Calculations on hematite (Fe2O3) with vdW-DF2 yield a cell volume V (hexagonal axes) of 318.9 Å³ and a number of atoms in the cell of 30.
Calculations on TiSiO4 [Cmmm] with PBEsol+U yield a volume of the unit cell of 109.6 Å³ and a number of formula units Z of 2.